Computed values

We ran DFT (PBE) on VTl2I4 (space group Pbam, No. 55) and found that its calculated min. direct gap is 0.73 eV.

We ran HSE06 hybrid DFT on CuCNO (space group Cmcm, No. 63) and found that its calculated min. direct gap is 3.41 eV.

We ran HSE06 hybrid DFT on MgCuYS3 (space group Cmcm, No. 63) and found that its calculated min. direct gap is 2.26 eV.

We ran r2SCAN meta-GGA on CsHTe·H2O (space group Cm) and found that its calculated min. direct gap is 3.32 eV.

We ran HSE06 hybrid DFT on Rh2MgSe4 (space group Fd-3m, No. 227) and found that its calculated min. direct gap is 1.76 eV.

When Pt2LiSe3 (space group R-3m, No. 166) is calculated with HSE06 hybrid DFT, the calculated min. direct gap is 1.25 eV.

We ran HSE06 hybrid DFT on Cs2SiB4O9 (space group C2, No. 5) and found that its calculated min. direct gap is 6.43 eV.

When Na3ScThO5 (space group Cm) is calculated with HSE06 hybrid DFT, the calculated min. direct gap is 5.78 eV.

When PbBaF4 (space group P4/mmm, No. 123) is calculated with HSE06 hybrid DFT, the calculated min. direct gap is 6.39 eV.

When gamma-MnO2 (space group C2/m, No. 12) is calculated with r2SCAN+U, the calculated min. direct gap is 1.42 eV. As measured, MnO2 (β, P42/mnm) has a band gap of 0.26 eV.

When SbPO4 (space group C2/c, No. 15) is calculated with HSE06 hybrid DFT, the calculated min. direct gap is 4.21 eV.

We ran r2SCAN meta-GGA on PdCaF6 (space group Fm-3m, No. 225) and found that its calculated min. direct gap is 2.57 eV.

We ran HSE06 hybrid DFT on LuTlSe2 (space group R-3m, No. 166) and found that its calculated min. direct gap is 2.49 eV.

When Sn2MgCa3 (space group I-42d, No. 122) is calculated with HSE06 hybrid DFT, the calculated min. direct gap is 1.10 eV.

We ran HSE06 hybrid DFT on UCa3O6 (space group P21/c, No. 14) and found that its calculated min. direct gap is 4.11 eV.

When AlInSb2 (space group R3m, No. 160) is calculated with HSE06 hybrid DFT, the calculated min. direct gap is 1.08 eV.

We ran HSE06 hybrid DFT on 2H-LiTaS2 (space group P63/mmc) and found that its calculated min. direct gap is 2.15 eV.

When Li7Si2O10As (space group Cm, No. 8) is calculated with HSE06 hybrid DFT, the calculated min. direct gap is 6.71 eV.

We ran r2SCAN+U on CrNa2KF6 (space group Fm-3m, No. 225) and found that its calculated min. direct gap is 3.79 eV.

When K2Be5H12 (space group P-4) is calculated with HSE06 hybrid DFT, the calculated min. direct gap is 5.44 eV.

When ReZn2KN4 (space group P3, No. 143) is calculated with HSE06 hybrid DFT, the calculated min. direct gap is 2.76 eV.

We ran HSE06 hybrid DFT on InNa5O4 (space group P-42m, No. 111) and found that its calculated min. direct gap is 3.05 eV.

When GaInCr4Sc2 (space group R-3m, No. 166) is calculated with HSE06 hybrid DFT, the calculated min. direct gap is 1.81 eV.

We ran HSE06 hybrid DFT on ZnLi4O3 (space group Pmn21, No. 31) and found that its calculated min. direct gap is 4.35 eV.